Calculated properties

rhombohedral ZnZr2N in No. 160 by DFT (r2SCAN) => unit cell volume (hexagonal axes) 195.7 Å³, number of atoms in the cell 12
cubic In4P3Bi in No. 215 by GFN1-xTB (tight binding) => conventional cell volume 239.8 Å³, number of formula units Z 1
La16Ni8O33 in I-4 by DFT (r2SCAN) => cell volume V 1514 Å³, number of atoms in the cell 114, volume per atom 13.28 Å³
orthorhombic Nb2V10Au3Hg in No. 47 by DFT-PBEsol => unit cell volume (Z = 1) 235.2 Å³
ZrIrAgAl in F-43m by DFT (LDA) => unit cell volume 259.7 Å³, number of formula units Z 4
orthorhombic strontium diiodide in No. 58 by r²SCAN+rVV10 => cell volume V (6 atoms) 276.8 Å³, volume per atom 46.13 Å³
CaAl2As2 in P63/mmc by DFT (r2SCAN) => unit cell volume (Z = 2) 232.6 Å³
tetragonal PoAlGaTe4 in No. 82 by PET-MAD-S 1.6 (machine-learned potential) => unit cell volume (14 atoms) 468.0 Å³